Calculated properties

[r2SCAN with HSE06 band edges] bismuth selenite (P21/c, no. 14), tin atom occupying a bismuth lattice site (SnBi), site 4e at 0.33 0.13 0.69: emission width at 300 K (electron capture at charge 0) = 0.72 eV